[DFT (r2SCAN)] Ti2NiIrCu2Al2 (P-4m2) (remark: metallic, and in good metals electrons carry most of the heat): electronic thermal conductivity from the Wiedemann–Franz law at room temperature = 12 W/(m K), bulk-to-shear modulus ratio = 2.86, speed of longitudinal sound waves = 5.67 km/s, shear wave velocity = 2.77 km/s, mean sound velocity vm = 3.11 km/s, Debye temperature TD = 389 K, minimum lattice thermal conductivity κ_min = 1.1 W/(m K)
[hybrid DFT (HSE06)] Ba5GaRh2O11 (Pnma): largest sphere-integrated Rh moment magnitude = 0.90 Bohr magnetons, largest sphere-integrated O moment magnitude = 0.24 Bohr magnetons
[r²SCAN+rVV10] Sc2CoAgSn2 (P3m1): max. atomic moment = 1.54 Bohr magnetons, net magnetization = 0.00 T, Fermi-level spin polarization magnitude = 0.00 %, energy gain of the FM state over the most stable alternative spin configuration = -69 meV per magnetic atom
[DFT-PBEsol] Ba4SrTe5 (I4/mmm): V/N = 40.7 Å³ per atom
[DFT (r2SCAN)] Hf3CuAl3Si2 (P-62m): principal EFG component Vzz at the Hf site = -2.52 ×10²¹ V/m², EFG asymmetry (Hf) = 0.95, magnitude of e²qQ/h at the Hf site = 205 MHz, Hf NQR frequency ν_NQR (highest line) = 39.7 MHz, principal EFG component Vzz at the Cu site = -1.95 ×10²¹ V/m², EFG asymmetry (Cu) = 0.00
[r²SCAN+rVV10] InSb(110) covered by NiS(02-21): minimum atom–atom distance between film and substrate = 2.52 Å, dipole-induced potential shift at the interface = 0.967 eV
[DFT (r2SCAN)] Ba6Mn5OS15 (C2221): distance between the nearest manganese and oxygen atoms = 1.84 Å, distance between the nearest manganese and sulfur atoms = 2.29 Å, distance between the nearest barium and sulfur atoms = 3.11 Å
[SevenNet-0 (machine-learned potential)] Na2Ga2SSe3 (C2) (remark: without LO-TO splitting): top zone-centre optical mode = 311 1/cm
[r²SCAN+rVV10] Ho5V2O12 (C2/m): electron density-of-states effective mass = 7.60 m_0, m*_DOS,h = 3.24 m_0, minimum interband spacing to the next-higher band over near-edge electron states = 0.03 eV, minimum directional electron effective mass = 1.69 m_0, absolute CBM offset between spin channels = 0.13 eV, splitting between the lowest and next conduction bands at the conduction band minimum = 0.04 eV
[DFT (r2SCAN)] Fe4Ni3 (I4/mmm): ρλ product along the least favorable axis = 11.8 ×10⁻¹⁶ Ω m², charge-current spin polarization Pj = 74 %
[r²SCAN with HSE06 band edges] calcium scandate (Fd-3m), Sc vacancy defect (Vac_Sc), growth conditions most conducive to defect formation: charge-state +3 formation energy (EF at the VB maximum) = 4.17 eV, charge-state +1 formation energy (EF at the VB maximum) = 4.98 eV, charge-state 0 formation energy (EF at the VB maximum) = 6.25 eV, charge-state -1 formation energy (EF at the VB maximum) = 7.50 eV, charge-state -2 formation energy (EF at the VB maximum) = 8.51 eV, charge-state -3 formation energy (EF at the VB maximum) = 10.41 eV
[hybrid DFT (HSE06)] CaLaAgTe3(010) surface (P21/m), thickness t = 8.7 Å: surface ionization energy = 5.26 eV